SnSO4 (C2221) / PBE / total magnetic moment 0.00 μB/formula unit
ZnAl3SiAs5 (R3m) / r2SCAN / total magnetic moment per formula unit 0.00 μB
Pd2Ni (I4/mmm) / LDA / net magnetic moment per formula unit 1.43 μB
CdNiO2 (R-3m) / PBE+U / magnetic moment 0.00 μB/formula unit
MnPt15 (Pm-3m) / PBEsol+SOC (remark: another spin order may be lower) / total magnetic moment 3.64 μB/formula unit
V2OS3 (C2/m) / r2SCAN+rVV10 / total spin moment per formula unit 2.01 μB
NbFe6Ge6 (P6/mmm) / PBE (remark: other calculations of this phase find no net moment) / total magnetic moment 8.64 μB/formula unit
Li4Pt9H27 (P6/mmm) / r2SCAN / net magnetic moment 0.00 μB per formula unit